DFT results

Within r²SCAN, rhombohedral CsAsP₂O₈ [No. 148] is found to have a formation energy relative to the convex hull of 0.0 meV/atom, a cohesive energy per atom of 4.81 eV atom⁻¹ and a calculated density of 3.78 g/cm^3.
Within r²SCAN, triclinic ErWO₄Br [No. 2] (remark: 4f levels left out) is found to have a formation energy relative to the convex hull of 0.0 meV/atom, a calculated density of 6.70 g/cm^3 and an E_form (SOC) of -2.740 eV atom⁻¹.
orthorhombic molybdenum hexafluoride was studied in r²SCAN+rVV10, where its formation energy relative to the convex hull equals 0.0 meV/atom, its cohesive energy per atom equals 4.32 eV atom⁻¹ and its calculated density equals 3.72 g/cm^3. Measurements on MoF6 (Pnma) find a density of 3.27 g/cm³ (orthorhombic, 237 K).
BaBe(PO4)F [Cc] was studied in r²SCAN, where its formation energy relative to the convex hull equals 0.0 meV/atom, its cohesive energy per atom equals 5.86 eV atom⁻¹ and its calculated density equals 4.34 g/cm^3. As measured, BaBe(PO4)F (babefphite, P1) has a density of 4.325 g/cm³ (calculated from cell, X-ray cell).
SnPO4 [P21/c] was studied in r²SCAN, where its formation energy relative to the convex hull equals 0.0 meV/atom, its cohesive energy per atom equals 5.14 eV atom⁻¹, its calculated density equals 4.40 g/cm^3 and its E_form (SOC) equals -2.129 eV atom⁻¹.
Within r²SCAN, hexagonal CsLiMoO₄ (cesium lithium molybdate) [No. 173] is found to have a formation energy relative to the convex hull of 8 meV/atom, a cohesive energy per atom of 5.07 eV atom⁻¹ and a calculated density of 3.69 g/cm^3.
monoclinic K₂VI₄Br₂ [No. 12] was studied in r²SCAN+U+rVV10, where its formation energy relative to the convex hull equals 84 meV/atom, its calculated density equals 4.22 g/cm^3 and its E_form (SOC) equals -1.072 eV atom⁻¹.
Within r²SCAN+rVV10, triclinic C₁₅H₁₆N₂O₄S [No. 2] is found to have a formation energy relative to the convex hull of 203 meV/atom, a cohesive energy per atom of 4.90 eV atom⁻¹ and a calculated density of 1.47 g/cm^3.
monoclinic Na₂(NH₃)H₂ [No. 8] was studied in r²SCAN+rVV10, where its formation energy relative to the convex hull equals 60 meV/atom, its cohesive energy per atom equals 2.62 eV atom⁻¹ and its calculated density equals 1.14 g/cm^3.
Within r²SCAN+rVV10, orthorhombic barium gallium titanium telluride (Ba₂GaTiTe₅) [No. 36] is found to have a formation energy relative to the convex hull of 36 meV/atom, a cohesive energy per atom of 4.04 eV atom⁻¹, a calculated density of 5.67 g/cm^3 and an E_form (SOC) of -1.268 eV atom⁻¹.
Within r²SCAN+rVV10, rhombohedral rubidium potassium gold antimonide (Rb₂KAu₃Sb₂) [No. 166] is found to have a formation energy relative to the convex hull of 26 meV/atom, a cohesive energy per atom of 2.94 eV atom⁻¹, a calculated density of 6.84 g/cm^3 and an E_form (SOC) of -0.477 eV atom⁻¹.
Within r²SCAN+rVV10, CH6N5NaO3 [C2/c] is found to have a formation energy relative to the convex hull of 246 meV/atom, a cohesive energy per atom of 4.00 eV atom⁻¹ and a calculated density of 1.74 g/cm^3.